Compound; Space group; Theory; Remark; Result
RhSiSe3Cl; C2/m; r²SCAN+rVV10; -; "unit cell volume (72 atoms) 1706 Å³; volume per atom 23.70 Å³"
Heusler Rh2MnSn; Fm-3m; r²SCAN; -; "unit cell volume (Z = 4) 244.5 Å³; volume per atom 15.28 Å³"
barium platinum arsenide BaPt2As; Fddd; GGA-PBEsol; -; unit cell volume (32 atoms) 871.5 Å³
ZnTlAlSeS2Te; P1; GGA-PBEsol; -; "unit cell volume 177.5 Å³; number of formula units Z 1; volume per atom 25.36 Å³"
Sr2Nb2O7; Cmc21; revPBE+D3; -; "unit cell volume 610.3 Å³; number of formula units Z 4"
intermetallic Rh2Sn; Pnma; r²SCAN; -; unit cell volume (12 atoms) 188.8 Å³
SrZnAsH; P3m1; r²SCAN; -; unit cell volume (4 atoms) 74.20 Å³
YScTe2S2; P1; r²SCAN; -; unit cell volume (6 atoms) 158.0 Å³
intermetallic V3Ga3Al2; Pmmm; PET-OMAD-S (machine-learned potential); -; unit cell volume (8 atoms) 111.5 Å³
W2Ta2Ge3Si5; Pm; optB88-vdW; -; "unit cell volume 181.9 Å³; number of atoms in the cell 12"
lanthanum scandium oxide LaScO3; P-6m2; HSE; -; unit cell volume (5 atoms) 92.42 Å³
As4Se4; P21/c; r²SCAN+rVV10; -; "unit cell volume 860.5 Å³; number of formula units Z 4"
aluminum vanadium oxide AlVO4; I-4m2; PET-OMAD-S (machine-learned potential); -; unit cell volume (12 atoms) 121.2 Å³
Ga2AlN3; Imm2; GGA-PBE; -; "unit cell volume 136.6 Å³; number of atoms in the cell 12"
intermetallic Zr5MoCu2; I4/mmm; EAM (force field); doubtful: it relaxed to a cell whose proportions differ from the given one's by over 8%; unit cell volume (Z = 2) 296.6 Å³
Si2Se3; P-31m; rev-vdW-DF2; -; "unit cell volume (10 atoms) 224.5 Å³; volume per atom 22.45 Å³"